Computed values

r2SCAN meta-GGA run on Ti₂TaGaC₂ [No. 194] finished: zz component of the Ti electric-field-gradient tensor in its principal axis system = 1.98 ×10²¹ V/m², titanium electric field gradient (EFG) asymmetry parameter = 0.00, absolute value of eQV_zz/h at the titanium nucleus = 11.8 MHz, highest zero-field quadrupole resonance frequency of the Ti nuclei = 2.53 MHz, zz component of the Ta electric-field-gradient tensor in its principal axis system = -5.78 ×10²¹ V/m², tantalum electric field gradient (EFG) asymmetry parameter = 0.00
HSE06 hybrid DFT run on I-42d AgInTe2(110) on P-4m2 CdZnTe2(112) [zincblende (110)], fit 2 (remark: not checked against measurements) finished: VBM of AgInTe₂ relative to CdZnTe₂ = 0.21 eV, CBM of AgInTe₂ relative to CdZnTe₂ = -0.52 eV
a learned potential, on slabs that it relaxed and DFT didn't run on BaReAsO₇ [No. 4] finished: ⟨γ⟩_Wulff (MLIP-relaxed slabs, not DFT-relaxed) = 0.49 J m⁻², area fraction of the dominant facet family in the Wulff shape (MLIP-relaxed slabs, no DFT relaxation) = 34 %, Wulff shape flatness (MLIP-relaxed slabs, no DFT relaxation) = 1.22, elongation of the equilibrium crystal shape from slabs relaxed with a machine-learned potential rather than DFT = 1.19, sphericity Ψ of the Wulff construction from slabs optimized with a machine-learned interatomic potential and not with DFT = 0.87
r2SCAN with HSE06 band edges run on Er₃Si₅ contact on BeTe(110) (remark: this method failed a lab check: a barrier's change between two contacts on one III–V crystal; this method failed a lab check: a barrier's change between two nitrides or other such compounds on Si or Ge; 4f levels left out) finished: E_c − E_F at the interface = 1.74 eV, E_F − E_v at the interface = 0.67 eV
r2SCAN with HSE06 band edges run on LiNbO3-type ZnTiO3 [R3c], Co on Zn's site (remark: further charges may be stable) finished: number of unpaired electrons in the +3 charge state = 2, number of unpaired electrons in the +2 charge state = 1, number of unpaired electrons in the +1 charge state = 0.00, number of unpaired electrons in the 0 charge state = 3, number of unpaired electrons in the -1 charge state = 2
r2SCAN meta-GGA run on ScRhSn [No. 194] finished: average imaginary part of the interband relative permittivity (800–2500 nm) = 15
r2SCAN meta-GGA run on NiAg₂CuIr₃ [No. 8] finished: average volume per atom = 14.1 Å^3/atom
HSE06 hybrid DFT run on HfZrSi4C6 [Cm], +1% biaxial strain in the (001) plane finished: conduction-band effective mass = 0.34 m_0
DFT (PBEsol) run on Li4Ag4Se3S [Cm] (remark: doubtful) finished: static dielectric constant ε_0 = 12.5
r2SCAN meta-GGA run on Ba₂Zr₇O₁₆ [No. 148] finished: one-dimensional rms displacement of Ba atoms at 0 K = 0.033 Å, one-dimensional rms displacement of Zr atoms at 0 K = 0.032 Å, one-dimensional rms displacement of O atoms at 0 K = 0.055 Å
SevenNet-l3i5 (machine-learned potential) run on K₂NaInF₆ [No. 87] finished: lowest optical-branch frequency at the BZ center (negative for an imaginary mode) = -36.33 cm-1
r2SCAN meta-GGA run on Mn2FeRh [I-4m2] finished: zz component of the Fe electric-field-gradient tensor in its principal axis system = -4.18 ×10²¹ V/m², iron electric field gradient (EFG) asymmetry parameter = 0.00, zz component of the Rh electric-field-gradient tensor in its principal axis system = 3.35 ×10²¹ V/m², rhodium electric field gradient (EFG) asymmetry parameter = 0.00
r2SCAN with HSE06 band edges run on α-quartz germanium oxide [No. 152], Si_{Ge} center, in the growth limit that most favours this defect finished: energy of formation for net charge 0 with the electron chemical potential at the VBM = -0.03 eV
HSE06 + spin-orbit coupling run on BaSrNF [R3m], electrons finished: thermopower S with 1e+18 carriers/cm³ at 900 K = -648 μV/K, thermopower S with 1e+19 carriers/cm³ at 900 K = -452 μV/K, thermopower S with 1e+20 carriers/cm³ at 900 K = -276 μV/K, thermopower S with 1e+21 carriers/cm³ at 900 K = -136 μV/K
r2SCAN meta-GGA run on Mg6Ag2Zn [P-3m1] finished: unscreened Drude plasma energy = 6.86 eV, lowest bare plasma energy over all polarisations = 6.43 eV, energy of the lowest plasmon mode = 11.18 eV, LSPR quality factor −ε′/ε″ (λ = 633 nm) = 1.4, percentage of solar radiation absorbed by an opaque slab = 19 %, daylight transmission at 10 nm thickness = 18 %
r2SCAN meta-GGA run on NbRhZn [No. 189] finished: bulk modulus K = 198 GPa
r2SCAN+rVV10 with HSE06 band edges run on chalcopyrite AgGaSe₂ [I-42d, No. 122], thulium dopant on a silver site (remark: further charges may be stable; 4f levels left out) finished: (+2/+1) defect level above the top of the valence band = 1.38 eV, (+2/+1) defect level below the bottom of the conduction band = 0.06 eV, (+1/0) defect level above the top of the valence band = 1.42 eV, (+1/0) defect level below the bottom of the conduction band = 0.01 eV
r2SCAN+rVV10 run on CsCoScSe₃ [No. 63], temperature: 300 K finished: κ-weighted median phonon group velocity for transport along the most conductive direction = 1.4 km/s, median heat-carrier lifetime in the most thermally conductive direction = 7.9 ps
r2SCAN meta-GGA run on TaMn [No. 221] finished: mean Bader atomic volume of tantalum = 14.5 Å3, mean Bader atomic volume of manganese = 13.8 Å3
r2SCAN + spin-orbit coupling run on Cs₂H₂SiP₄O₁₄ [No. 2] finished: valence-band spin splitting Δ_v = 0.00 meV, spin-splitting coefficient α_VB = 0.00 eV Å, CB spin splitting = 0.00 meV, conduction band spin splitting parameter α_c = 0.00 eV Å
r2SCAN meta-GGA run on LaRuC₂ [No. 38] finished: unscreened Drude plasma energy = 3.51 eV, lowest bare plasma energy over all polarisations = 1.01 eV, energy of the lowest plasmon mode = 11.10 eV, onset of interband transitions = 0.59 eV, percentage of solar radiation absorbed by an opaque slab = 53 %, daylight transmission at 10 nm thickness = 30 %
r2SCAN, Reuss's bound at 300 K run on FeCo₄ [No. 87] finished: r2SCAN Reuss-averaged bulk modulus at room temperature = 194.1 GPa
r2SCAN+rVV10 run on melt-quenched amorphous gallium zinc tungsten oxide (Zn/(Ga+Zn+W) = 0.37, W/(Ga+Zn+W) = 0.17) (remark: a learned potential made the glass) finished: ion-clamped dielectric constant = 3.69, static dielectric constant (electronic + ionic) = 11.5
PBEsol+DMFT at 600 K with a fixed double counting, paramagnetic run on Fe₆AlGe [No. 123] finished: band gap of the paramagnetic state from DMFT = 0.0 eV, ratio of the DMFT effective mass to the band mass = 4.29, linear specific-heat coefficient γ (DMFT, per f.u.) = 251.4 mJ/(mol K²), largest single-axis instantaneous local moment from dynamical mean-field theory = 2.27 μ_B, largest long-time local moment (z component, paramagnetic DMFT) = 1.68 μ_B